Calculated properties

According to LDA, Cs₂SrMnBr₆ (P3̄m1, no. 164) (remark: other calculations of this phase find no net moment) has a net magnetic moment of 5.0 μB/formula unit.
At the r2SCANh level, Ba7PbNb16O48 (Fmm2) shows a net magnetic moment of 0.00 μB/formula unit.
According to r2SCAN, Nb₁₂BeAl₄BC₆ (P6̄, no. 174) has a net magnetic moment of 0.00 μB/formula unit.
At the r2SCAN+rVV10 level, LaCoBe₂ (Cmmm, no. 65) shows a net magnetic moment of 0.00 μB/formula unit.
At the r2SCAN level, Hf₂Os₂CuAl₂ (I4mm, no. 107) shows a net magnetic moment of 0.00 μB/formula unit.
According to r2SCAN, molybdenum dinitride (MoN₂) (P6̄m2, no. 187) has a net magnetic moment of 0.00 μB/formula unit.
According to rev-vdW-DF2+SOC, CuNi5Mn2 (I4/mmm) (remark: another spin order may be lower) has a net magnetic moment of 8.83 μB/formula unit.
According to HSE06+D3, BiScTe3 (R3m) has a net magnetic moment of 0.00 μB/formula unit.